Computed values

When rhombohedral Sb2Te3 is calculated with DFT (r2SCAN) (remark: the highest polar mode's), the TO phonon at Γ is 157 cm⁻¹.
When α-CsCl [Pm-3m] is calculated with rev-vdW-DF2, the TO phonon at Γ is 100 cm⁻¹. As measured, it has a zone-centre TO phonon of 99.3 cm⁻¹.